DFT results

MgTeMoO$_{6}$ in P2$_{1}$2$_{1}$2, #18 | r2SCAN+rVV10 | unit cell volume (18 atoms) 231.5 Å³
Hg$_{3}$S$_{2}$Te in Cm, #8 | r2SCAN | unit cell volume 348.6 Å³ | number of formula units Z 2
HgMn6Te7 in I-4m2 | r2SCAN | unit cell volume (28 atoms) 919.0 Å³ | volume per atom 32.82 Å³
ordered Cs$_{2}$Na$_{0.5}$Li$_{0.5}$CoF$_{6}$ in R3m, #160 | PBEsol | unit cell volume (hexagonal axes, 60 atoms) 970.8 Å³
TaNbVN$_{3}$ in Cm, #8 | PBEsol | unit cell volume (Z = 2) 119.5 Å³
Mg4TeSSe2 in I-42m | r2SCAN+rVV10 | unit cell volume 426.4 Å³ | number of formula units Z 2
ZrTa$_{4}$C$_{5}$ in R-3m, #166 | PBE | unit cell volume (hexagonal axes, Z = 3) 345.6 Å³
Al$_{3}$Au$_{4}$Sn in Im-3m, #229 | r2SCAN | unit cell volume 285.8 Å³ | number of formula units Z 2 | volume per atom 17.86 Å³
K$_{2}$SiS$_{4}$ in C2/m, #12 | r2SCAN | unit cell volume (28 atoms) 751.0 Å³ | volume per atom 26.82 Å³
Ac$_{2}$OH$_{4}$ in R-3m, #166 | r2SCAN | unit cell volume (hexagonal axes, 21 atoms) 293.0 Å³ | volume per atom 13.95 Å³
LiInSeS in I2$_{1}$2$_{1}$2$_{1}$, #24 | r2SCAN | unit cell volume (16 atoms) 391.8 Å³ | volume per atom 24.49 Å³
Al$_{9}$O$_{12}$(NO$_{2}$)F$_{2}$ in P-1, #2 | r2SCAN+rVV10 | unit cell volume (52 atoms) 488.8 Å³